Simulation summary

1. Sc4Zr (Cmmm): r²SCAN magnetic moment 0.00 μB/formula unit
2. TiInC (Pmmn): r²SCAN magnetic moment 0.00 μB per formula unit
3. NiPtSi2 (P21/m): r²SCAN net moment 0.00 μB/formula unit
4. Y8V7SiO32 (I-4): B3LYP (remark: the magnetic order is undecided) net magnetic moment 1.00 μB per formula unit
5. TlV5S8 (C2/m): PBEsol magnetic moment 0.91 μB per formula unit
6. Pd3FeCu2 (P4/mmm): HSE06 total magnetic moment per formula unit 4.21 μB
7. ThUCP (P4/nmm): r²SCAN net moment per formula unit 0.00 μB
8. Ni6O7 (P-1): r²SCAN (remark: the magnetic order is undecided) total spin moment 0.00 μB/formula unit
9. LiLaGe (Pnma): r²SCAN net moment per formula unit 0.00 μB
10. Co5Al3 (Im-3m): r2SCAN+SOC (remark: another spin order may be lower) net moment 5.98 μB per formula unit
11. MoIrCo2 (Amm2): r²SCAN (remark: other calculations of this phase find no net moment) magnetic moment per formula unit 1.91 μB
12. Sc5ZrAl2 (Pbam): r²SCAN net moment per formula unit 0.00 μB
13. Li3Ni2Fe3O8 (Immm): r2SCAN+U net moment 0.00 μB/formula unit
14. InSnSbO6 (Cm): HSE06 magnetic moment 0.00 μB per formula unit
15. WNi4 (I4/m): r²SCAN magnetic moment 0.00 μB/formula unit
16. CeAu4Zn2 (I4/mmm): PBEsol (remark: other calculations of this phase find no net moment) magnetic moment per formula unit 0.53 μB